Ni2MnPt2Fe2 (C2/m, no. 12) by GGA-PBEsol -> formation energy from the elements -0.1 eV/atom
Al8Mn4Tb (I4/mmm, no. 139) by r²SCAN -> formation energy from the elements -0.4 eV/atom
BaCu5AgP2 (P4/mmm) by r²SCAN -> formation energy from the elements -0.4 eV/atom
Ca6In5Bi (Cmmm) by r²SCAN -> formation energy from the elements -0.6 eV/atom
ordered BiSb0.5As0.5 (R3m, no. 160) by r²SCAN+rVV10 -> formation energy from the elements 0.0 eV/atom
ZnBa2As2 (Ibam, no. 72) by WC -> formation energy from the elements -1.0 eV/atom
NdTeCl (P4/nmm, no. 129) by r²SCAN+rVV10 -> formation energy from the elements -2.2 eV/atom
Ir2BaO5 (P4/mmm, no. 123) by r²SCAN -> formation energy from the elements -1.3 eV/atom
Ni2Hf2Mg3 (Cmmm, no. 65) by r²SCAN -> formation energy from the elements -0.3 eV/atom
PbCdTeO6 (P312, no. 149) by MACE-MPA-0 (machine-learned potential) -> formation energy from the elements -1.1 eV/atom
Mg4Rb2KCsSb4 (I4mm, no. 107) by PET-OMAD-S (machine-learned potential) -> formation energy from the elements -0.6 eV/atom
SnCoTiLi (F-43m, no. 216) by LDA -> formation energy from the elements -0.5 eV/atom